crystal; space group; system; functional; remark; result
hexagonal Sn3Fe2Ti3; P-62m; -; r²SCAN; -; "maximum sphere-projected spin moment 2.16 μ_B; average spin splitting within 1 eV below the valence band maximum 0.013 eV; average spin splitting in the lowest 1 eV of unoccupied states 0.014 eV; maximum current spin polarization 0.0 %; E(best non-AM order) − E(best AM order) 46 meV per magnetic atom"
orthorhombic In3Zn2Ti7; Fmmm; -; r²SCAN; -; "Drude plasma frequency 1.60 eV; root mean square (RMS) electron velocity on the Fermi surface 1.82 ×10⁵ m/s; ρ_0λ product 38.9 ×10⁻¹⁶ Ω m²; lowest free-carrier plasma energy 1.46 eV; plasma frequency along the direction where it is highest 1.75 eV; ρ_0λ along the best axis 37.0 ×10⁻¹⁶ Ω m²"
C6H18Mn2O16; P-1; -; r2SCAN+U+rVV10; -; "energy separation between the spin-up and spin-down valence band maxima 1.48 eV; onset of opposite-spin states above the bottom of the conduction band 0.00 eV"
ZrP2O6F2; P-3m1; electrons; r2SCAN + spin-orbit coupling; -; "S at carrier concentration 1e+18 cm⁻³ and T = 900 K -705 uV/K; S at carrier concentration 1e+19 cm⁻³ and T = 900 K -507 uV/K; S at carrier concentration 1e+20 cm⁻³ and T = 900 K -311 uV/K; S at carrier concentration 1e+21 cm⁻³ and T = 900 K -134 uV/K"
orthorhombic SnCaBa; Pnma; -; r²SCAN; -; magnetization M 0.0 μ_B/atom
tetragonal Co4BaGe6; I-42m; -; r²SCAN; -; "Drude plasma frequency 2.32 eV; root mean square (RMS) electron velocity on the Fermi surface 2.91 ×10⁵ m/s; ρ_0λ product 27.9 ×10⁻¹⁶ Ω m²; lowest free-carrier plasma energy 1.40 eV; plasma frequency along the direction where it is highest 2.66 eV; ρ_0λ along the best axis 21.7 ×10⁻¹⁶ Ω m²"
cubic CuNi4Ta; F-43m; -; r²SCAN; -; theoretical E_g^SOC 0.00 eV
orthorhombic GaMnCr2; Imm2; -; r2SCAN + spin-orbit coupling; -; "MAE/V 0.10 MJ/m³; MAE 0.012 meV per magnetic atom"
trigonal HgGeTe; P3m1; -; r2SCAN+rVV10; -; "lattice constant a 4.135 Å; crystallographic density D_x 8.204 g/cc; nearest-neighbor distance averaged over all atoms 2.865 Å"
tetragonal NbAs; I4_1md; Hf at infinite dilution; r²SCAN; "it replaces Nb; with a chemical potential of -1.35 eV for the replaced atom"; ΔH_sol (elemental solute reference) -1.75 eV
trigonal ZnHg2CdS4; P3m1; same cell size and shape as MgHg2ZnS4; CAM-B3LYP; -; theoretical direct band gap 3.866 eV
orthorhombic HgZn2Se3; I2_12_12_1; -; GGA-PBEsol; without LO-TO splitting; top zone-centre optical mode 222 cm^-1
cubic Al20Cr2La; Fd-3m; -; r²SCAN; -; "λ at the reflectance dip 440 nm; R at the reflectance dip 63 %"
Na3Ag5F8; R-3m; -; r²SCAN; -; VB1–VB2 splitting 0.00 eV
Hf2Zr2C3O; C2/m; -; r2SCAN, intrinsic part, bands filled at 300 K; -; "r2SCAN spin Hall conductivity with spin polarization parallel to the spin current 93 ħ/e S/cm; spin Hall conductivity (r2SCAN) -84 ħ/e S/cm"
tetragonal Pa2CeCaO8; I-4m2; -; r²SCAN; -; "stiffness matrix element C11 367 GPa; stiffness matrix element C12 104 GPa; stiffness matrix element C13 106 GPa; stiffness matrix element C33 395 GPa; stiffness matrix element C44 54.7 GPa; stiffness matrix element C66 46.9 GPa"
tetragonal Tl5Se2Cl; P4/ncc; -; r2SCAN+rVV10; -; mean atomic volume 29 Å³ per atom
trigonal Ba3P6O6N8; P-3; Mn_Ba, 2d position, fractional coordinates 1/3, 2/3, 0.11; r2SCAN with HSE06 band edges; further charges may be stable; "transition level ε(1-/0) measured from the VBM 4.31 eV; transition level ε(1-/0) measured down from the CBM 1.72 eV; transition level ε(3-/1-) measured from the VBM 5.42 eV"
orthorhombic MnMg3Te4; Pmn2_1; -; r2SCAN+rVV10; -; "stiffness matrix element C11 57.1 GPa; stiffness matrix element C12 33.1 GPa; stiffness matrix element C13 28.2 GPa; stiffness matrix element C22 57.1 GPa; stiffness matrix element C23 28.1 GPa; stiffness matrix element C33 63.7 GPa"
ordered ferroelectric ZrHfO4; -; platinum hopping between interstitial positions, q = +2; HSE; -; migration energy along [1 0 0] 2.28 eV
trigonal Ga2Mg2SeS4; P-3m1; -; r2SCAN+rVV10; -; "phonon mean free path at 50% cumulative lattice thermal conductivity at 300 K (BTE, r2SCAN) 43.0 nm; four-phonon scattering fraction for heat-carrying modes at 300 K from the Boltzmann transport equation with r2SCAN 6.4 %"
LaIr2/Ge(110) interface; -; -; r2SCAN with HSE06 band edges; this method failed its lab check; "φ_Bn 0.39 eV; φ_Bp 0.26 eV"
monoclinic MnP4O11; P2_1/c; -; r2SCAN+U; -; "minimum phosphorus–oxygen bond distance d_min 1.46 Å; minimum manganese–oxygen bond distance d_min 2.14 Å"
half-Heusler PtScSb; -; at 600 kelvin; r²SCAN; -; "cubic-to-harmonic force ratio in percent at classical thermal displacements 22; percent 4-phonon contribution to τ⁻¹ of heat-carrying phonons 8; Wigner coherence term as a percentage of total κ_L 1"